First-principles data

## cubic antiperovskite MgCNi3, (001) plane strained biaxially by +2%
PET-MAD-S 1.6 (machine-learned potential) results
lowest zone-center optical phonon frequency (negative if imaginary): 145.2 1/cm

## Lu2CdSe4 (Fd-3m)
G₀W₀@r2SCAN results
minimum direct G0W0 band gap (r2SCAN starting point): 2.02 eV
energy difference between the lowest direct and fundamental quasiparticle gaps (G₀W₀, r²SCAN starting point): 0.00 eV

## rock-salt CsBr (Fm-3m)
PET-OMAD-S (machine-learned potential) results
polycrystalline longitudinal sound velocity: 2.259 km s⁻¹
aggregate shear-wave velocity VS: 1.204 km s⁻¹
Debye temperature from elastic constants: 111.4 K
experiment: CsBr (CsCl type, Pm-3m): longitudinal speed of sound = 2.491 km/s (single crystal, 286 K, Hill average of single-crystal constants, ultrasonic pulse), transverse speed of sound = 1.413 km/s (single crystal, 286 K, Hill average of single-crystal constants, ultrasonic pulse); CsBr (Pm-3m): Debye temperature = 151 K

## 2H-elemental silicon, sheared by +0.75% between the [1-100] and [11-20] axes
WC results
lowest zone-center optical phonon frequency (negative if imaginary): 91.21 1/cm

## Cu2 Sb1 Sn1 (P-6m2)
PBEsol results
lowest zone-center optical phonon frequency (negative if imaginary): 102.7 1/cm
phonon contribution to the basal-plane electrical resistivity at 300 K: 8.040 μΩ cm
c-axis electron-phonon resistivity at 300 K: 11.17 μΩ cm
EPC constant λ: 0.396
electron mean free path (EMFP) at 300 K: 11.82 nm

## LuBr2 (P-3m1)
r2SCAN+rVV10 results
lowest plasma energy ħω_p over all polarisations: 1.00 eV
solar absorptance of a flat surface: 52 %
−ε1/ε2 at 633 nm: 0.00
R at 633 nm: 56 %
luminous transmittance T_lum at a film thickness of 10 nm: 95 %

## Ca1 Pt1 Sr1 (F-43m)
r2SCAN+rVV10 results
V/N: 30.0 Å³/atom

## LiLaEuCd (F-43m)
r2SCAN results
ρ: 5.60 g/cc
decomposition energy ΔEd (compound minus competing phases): 27 meV atom⁻¹
cohesive energy of the solid: 2.36 eV/atom
N(EF): 0.88 per eV per atom